Calculated properties

formula; space group; theory; result
SrCu2GaF8; P-1; r2SCAN+U; "energy above hull (E_hull) 111 meV atom⁻¹; DOS at EF 0.47 per eV per atom; unrenormalized Sommerfeld coefficient γ0 13.3 mJ/(mol K²); crystal density 4.53 g cm⁻³"
HfZr2NbO; P4/mmm, #123; r²SCAN; "energy above hull (E_hull) 93 meV atom⁻¹; cohesion energy 6.51 eV per atom; DOS at EF 0.55 per eV per atom; unrenormalized Sommerfeld coefficient γ0 6.50 mJ/(mol K²); crystal density 8.72 g cm⁻³; formation energy E_f calculated with spin–orbit coupling (SOC) -1.110 eV per atom"
InGaTe; P3m1, #156; r2SCAN+rVV10; "energy above hull (E_hull) 109 meV atom⁻¹; cohesion energy 2.91 eV per atom; DOS at EF 0.29 per eV per atom; unrenormalized Sommerfeld coefficient γ0 2.07 mJ/(mol K²); crystal density 6.45 g cm⁻³; formation energy E_f calculated with spin–orbit coupling (SOC) -0.178 eV per atom"
Ir2PtZn4; Cmmm, #65; r²SCAN; "energy above hull (E_hull) 44 meV atom⁻¹; cohesion energy 4.02 eV per atom; DOS at EF 0.37 per eV per atom; unrenormalized Sommerfeld coefficient γ0 6.16 mJ/(mol K²); crystal density 13.3 g cm⁻³; formation energy E_f calculated with spin–orbit coupling (SOC) -0.314 eV per atom"
Cr4As3; Cm, #8; r²SCAN; "energy above hull (E_hull) 40 meV atom⁻¹; cohesion energy 3.53 eV per atom; DOS at EF 0.36 per eV per atom; unrenormalized Sommerfeld coefficient γ0 6.02 mJ/(mol K²); crystal density 6.31 g cm⁻³"
Na2BaMg(PO4)2; P-3, #147; r²SCAN; "constant-volume heat capacity (Cv, 50 K) 45 J/(mol K); constant-volume heat capacity (Cv, 100 K) 118 J/(mol K); constant-volume heat capacity (Cv, 200 K) 202 J/(mol K); constant-volume heat capacity (Cv, 298 K) 246 J/(mol K); constant-volume heat capacity (Cv, 600 K) 309 J/(mol K); constant-volume heat capacity (Cv, 1000 K) 333 J/(mol K)"
AgCuO2; Pmmm, #47; PBEsol+DMFT; electronic specific heat coefficient 11.552 mJ/(mol K²)
TaMoN; P4/nmm, #129; PBEsol+DMFT; electronic specific heat coefficient 1.794 mJ/(mol K²)
Ru3PtGeSi3; P4mm, #99; PBEsol+DMFT; electronic specific heat coefficient 7.744 mJ/(mol K²)
zircon-type praseodymium orthovanadate (PrVO4); -; r²SCAN; "S_vib(50 K) 8.4 J/(mol K); S_vib(100 K) 32.4 J/(mol K); S_vib(200 K) 82.8 J/(mol K); S_vib(298 K) 123.0 J/(mol K); S_vib(600 K) 211.2 J/(mol K); S_vib(1000 K) 283.2 J/(mol K)"
Mg2Pb2AsP3; C2; r2SCAN+rVV10, harmonic; "E_ZPE (r2SCAN) 37.0 meV atom⁻¹; r²SCAN-calculated S_vib at 298 K 263.2 J/(mol K)"
Sc2CrIr5B2; P4/mbm, #127; r²SCAN; "energy above hull (E_hull) 0.0 meV atom⁻¹; cohesion energy 6.75 eV per atom; DOS at EF 0.18 per eV per atom; unrenormalized Sommerfeld coefficient γ0 4.2 mJ/(mol K²); crystal density 13.94 g cm⁻³; formation energy E_f calculated with spin–orbit coupling (SOC) -0.776 eV per atom"
Sc5Pd2Pt5; C2/m, #12; r²SCAN; "energy above hull (E_hull) 71 meV atom⁻¹; cohesion energy 5.86 eV per atom; DOS at EF 0.48 per eV per atom; unrenormalized Sommerfeld coefficient γ0 13.7 mJ/(mol K²); crystal density 11.28 g cm⁻³; formation energy E_f calculated with spin–orbit coupling (SOC) -1.105 eV per atom"
InAl5; C2/m, #12; r²SCAN; "energy above hull (E_hull) 115 meV atom⁻¹; cohesion energy 3.28 eV per atom; DOS at EF 0.38 per eV per atom; unrenormalized Sommerfeld coefficient γ0 5.34 mJ/(mol K²); crystal density 3.91 g cm⁻³"
CaYMg2; P4/mmm; r²SCAN; "energy above hull (E_hull) 12 meV atom⁻¹; cohesion energy 2.50 eV per atom; DOS at EF 0.61 per eV per atom; unrenormalized Sommerfeld coefficient γ0 5.76 mJ/(mol K²); crystal density 2.52 g cm⁻³"
antifluorite K2Se; Fm-3m; PET-OMAD-S (machine-learned potential); "average linear thermal expansion coefficient at room temperature 29.89 10⁻⁶/K; thermodynamic Grüneisen parameter γth at room temperature 1.373; heat capacity at constant pressure (300 K) 76.05 J/(mol K); standard entropy at 298.15 K 135.72 J/(mol K)"